DFT results

* Zr3TaC2N2 [R-3m, No. 166], biaxial ε∥ = +3%, (0001) plane: PET-OMat-S (machine-learned potential) total energy per atom referenced to zero strain 29.32 meV/atom, average in-plane normal stress (+ tensile, − compressive) 12.55 GPa